Calculated properties

At the r2SCAN level, RhIrGe2 [P21/m] shows an ε″ (interband, 0.5 eV) of 21, an ε″ (interband, 0.75 eV) of 12, an ε″ (interband, 1 eV) of 9.9, an ε″ (interband, 1.25 eV) of 10, an ε″ (interband, 1.5 eV) of 12 and an ε″ (interband, 2 eV) of 15. According to r2SCAN, Sc2RuRh [Fm-3m] has an ε″ (interband, 0.5 eV) of 22, an ε″ (interband, 0.75 eV) of 36, an ε″ (interband, 1 eV) of 15, an ε″ (interband, 1.25 eV) of 12, an ε″ (interband, 1.5 eV) of 16 and an ε″ (interband, 2 eV) of 9.7.